Computed values

Task: estimate the r²SCAN+rVV10 result for Si2BAs [I-42d].
Answer: computed band gap 0.23 eV